Simulation summary

| crystal | symmetry | theory | result |
|---|---|---|---|
| LaCrAs2 | R-3m | r2SCAN | field gradient Vzz (La) 2.78 ×10²¹ V/m²; field gradient's asymmetry (La) 0.00; quadrupole coupling size (La) 13.9 MHz; highest NQR line (La) 2.97 MHz; field gradient Vzz (Cr) 1.18 ×10²¹ V/m²; field gradient's asymmetry (Cr) 0.00 |
| V2Tl | I4/mmm | MS1 | formation energy 0.17 eV per atom |